Simulation summary

B2NP (space group P3m1); WC; lowest zone-centre optic mode frequency (negative when imaginary): 265.4 1/cm
Al4As4InSb (space group R3m); LDA; lowest zone-centre optic mode frequency (negative when imaginary): 36.94 1/cm
Be2CdZn2S5 (space group R3m), at 8 GPa; PBEsol; lowest zone-centre optic mode frequency (negative when imaginary): 35.10 1/cm; direction-averaged optical dielectric constant: 6.034; directionally averaged long-wavelength refractive index: 2.457; optical birefringence (extraordinary minus ordinary): 0.100
CNNb4P2 (space group P-3m1); PBEsol; lowest zone-centre optic mode frequency (negative when imaginary): 114.3 1/cm; ρ_ab (phonon-limited, 300 K): 36.62 micro-ohm cm; 300 K lattice-scattering resistivity along c: 42.33 micro-ohm cm; λ: 0.973; mean free path of electrons at room temperature: 3.239 nm
chalcopyrite silver indium telluride; r2SCAN; lowest zone-centre optic mode frequency (negative when imaginary): 29.05 1/cm; lattice thermal conductivity (κ_xx + κ_yy + κ_zz)/3 at room temperature: 2.270 W/(m·K); lattice thermal conductivity perpendicular to the c axis at room temperature: 2.222 W/(m·K); lattice thermal conductivity κ_L along c at room temperature: 2.367 W/(m·K); direction-averaged lattice contribution to the thermal conductivity at room temperature with every element isotopically pure: 2.276 W/(m·K) [measured: thermal conductivity 0.8 W/(m K) (chalcopyrite, polycrystal, total thermal conductivity), thermal conductivity 0.015 W/(cm K) (chalcopyrite)]
Ag2HgZrSTe3 (space group Cm); r2SCAN; lowest zone-centre optic mode frequency (negative when imaginary): 18.20 1/cm
GaInS2Se (space group Cmc2_1), -0.75% uniaxial strain along [010]; LDA; lowest zone-centre optic mode frequency (negative when imaginary): 38.04 1/cm
Al3NPAs (space group Imm2), at 5 GPa; r2SCAN; lowest zone-centre optic mode frequency (negative when imaginary): 104.8 1/cm; lattice thermal conductivity (κ_xx + κ_yy + κ_zz)/3 at room temperature: 29.39 W/(m·K); direction-averaged lattice contribution to the thermal conductivity at room temperature with every element isotopically pure: 29.39 W/(m·K)